Computed values

compound  space group  theory  result
CsMgFe<sub>2</sub>Cl<sub>8</sub>  P-1  r2SCAN+U+rVV10  occupation n_5p per Cs atom 6.0; DOS-weighted average of E − E<sub>VBM</sub> over occupied Cs 5p states -7.19 eV; occupation n_3d per Fe atom 6.0; DOS-weighted average of E − E<sub>VBM</sub> over occupied Fe 3d states -5.15 eV; occupation n_3p per Cl atom 5.6; DOS-weighted average of E − E<sub>VBM</sub> over occupied Cl 3p states -2.89 eV
LaPt2Al9  I41/amd  r²SCAN  occupation n_5d per La atom 2.3; occupied La 5d band center relative to the Fermi level -2.77 eV; occupation n_4f per La atom 0.2; occupied La 4f band center relative to the Fermi level -1.37 eV; occupation n_5d per Pt atom 9.0; occupied Pt 5d band center relative to the Fermi level -4.99 eV
Y5Au2Te2  Cmce  r2SCAN+rVV10  occupation n_5p per Te atom 4.6; occupied Te 5p band center relative to the Fermi level -4.04 eV
RbCd<sub>2</sub>GaO<sub>4</sub>  I-42m  r²SCAN  occupation n_4p per Ga atom 0.8; DOS-weighted average of E − E<sub>VBM</sub> over occupied Ga 4p states -2.73 eV; occupation n_2p per O atom 5.2; DOS-weighted average of E − E<sub>VBM</sub> over occupied O 2p states -1.59 eV
NaTl<sub>2</sub>In<sub>3</sub>Br<sub>6</sub>  C2/m  r2SCAN+rVV10  occupation n_4p per Br atom 5.4; DOS-weighted average of E − E<sub>VBM</sub> over occupied Br 4p states -2.47 eV
SnMoO<sub>2</sub>  P2/c  r2SCAN+U  occupation n_5s per Sn atom 1.5; occupied Sn 5s band center relative to the Fermi level -6.41 eV; occupation n_5p per Sn atom 1.8; occupied Sn 5p band center relative to the Fermi level -4.06 eV; occupation n_4d per Mo atom 4.1; occupied Mo 4d band center relative to the Fermi level -3.57 eV
KGa<sub>2</sub>VO<sub>6</sub>  C2/c  r²SCAN  occupation n_3d per V atom 2.9; DOS-weighted average of E − E<sub>VBM</sub> over occupied V 3d states -3.38 eV; occupation n_2p per O atom 4.9; DOS-weighted average of E − E<sub>VBM</sub> over occupied O 2p states -2.17 eV
C<sub>28</sub>H<sub>30</sub>N<sub>4</sub>O<sub>4</sub>  P-1  r2SCAN+rVV10  occupation n_2p per N atom 3.6; DOS-weighted average of E − E<sub>VBM</sub> over occupied N 2p states -3.68 eV